First-principles data

r2SCAN meta-GGA predicts that NiRu2Sc4Sn [R-3m] has a mean interband ε2 from 800 to 2500 nm of 41.
r2SCAN meta-GGA predicts that C hopping between interstitial positions in β-N4Si3 (q = -2) has a migration barrier (along [0 0 1]) of 1.68 eV and a upper bound on the migration barrier (in all three dimensions) of 2.55 eV.
DD-r2SCANH gives a substitutional C impurity at the O site (C_{O}) in low cristobalite (O2Si) (3.12% C doping) a computed widest gap near the Fermi level of 7.570 eV, a computed gap between filled and empty levels of 7.570 eV, a net spin moment of the cell of 2 μB and a largest spin moment on one atom of 0.883 μB. As measured, undoped O2Si (amorphous, fused silica) has a band gap of 8.9 eV.
r2SCAN meta-GGA gives LiAg2AsBr6 [R3] a r2SCAN gap without the coupling of 2.25 eV.